PBE run on Ru₂B₃C (space group Pmn2₁) finished: unit cell volume = 106.8 Å³, number of atoms in the cell = 12, volume per atom = 8.901 Å³
PBEsol run on Cd₂Mg₅Te₇ (space group R3m) finished: unit cell volume (hexagonal axes, 42 atoms) = 1411 Å³
PBE run on ThCr2Si2-type BaPd₂As₂ (space group I4/mmm) finished: unit cell volume = 217.0 Å³, number of formula units Z = 2
PBEsol run on Cs₄KF₅ (space group C2/m) finished: unit cell volume = 477.1 Å³, number of formula units Z = 2, volume per atom = 23.86 Å³
r2SCAN run on ThPt₂As (space group Pnma) finished: unit cell volume = 338.6 Å³, number of atoms in the cell = 16, volume per atom = 21.16 Å³
HSE06 run on phosphoryl nitride (space group Pna2₁) finished: unit cell volume (Z = 4) = 152.2 Å³
r2SCAN run on PdIn₄ (space group P4/mmm) finished: unit cell volume (5 atoms) = 123.7 Å³, volume per atom = 24.73 Å³
rigid-ion Morse (force field) run on MgSiO3 (space group Pbcn) finished: unit cell volume (Z = 8) = 441.2 Å³
r2SCAN run on Hf₅TiMo₂C₄N₄ (space group C2) finished: unit cell volume = 362.7 Å³, number of formula units Z = 2
r2SCAN+rVV10 run on SrPtSb-type BaPtAs finished: unit cell volume (Z = 1) = 76.95 Å³
rVV10 run on NbTe2 (space group P63/mmc) finished: unit cell volume = 332.1 Å³, number of formula units Z = 4
PBE+D3(BJ) run on beryllium dibromide (space group Ibam) finished: unit cell volume (Z = 4) = 315.5 Å³
r2SCAN run on GeTaO4 (space group Fmm2) finished: unit cell volume (96 atoms) = 1199 Å³
r2SCAN+rVV10 run on Ca9Sb2Te6 (space group R-3) finished: unit cell volume (hexagonal axes) = 1750 Å³, number of atoms in the cell = 51
r2SCAN run on Sc₃Zr₂Si₃ (space group P6₃/mcm) finished: unit cell volume = 314.4 Å³, number of formula units Z = 2
r2SCAN run on ordered LiI₀.₅Br₀.₅ (space group I4̄2d) finished: unit cell volume = 461.6 Å³, number of atoms in the cell = 16
PET-OMat-S (machine-learned potential) run on NaBiSe₂ (space group R3̄m) finished: unit cell volume (hexagonal axes) = 331.1 Å³, number of formula units Z = 3
r2SCAN run on Hf2PdH2 (space group I4/mmm) finished: unit cell volume = 124.7 Å³, number of atoms in the cell = 10
revTPSS run on CsLuS2 (space group R-3m) finished: unit cell volume (hexagonal axes) = 306.0 Å³, number of formula units Z = 3
r2SCAN+rVV10 run on Pt₂Al₃ (space group P3̄m1) finished: unit cell volume (5 atoms) = 79.15 Å³
r2SCAN run on LaFe₂AsN (space group Cmcm) finished: unit cell volume = 286.0 Å³, number of atoms in the cell = 20
rev-vdW-DF2 run on Ra₂AsI (space group R3̄m) finished: unit cell volume (hexagonal axes, 12 atoms) = 538.5 Å³, volume per atom = 44.88 Å³
HSE06 run on TiMo2Al9 (space group Fmmm) finished: unit cell volume = 720.2 Å³, number of formula units Z = 4
GFN1-xTB (tight binding) run on In₄NAs₃ (space group R3m) finished: unit cell volume (hexagonal axes, Z = 3) = 591.5 Å³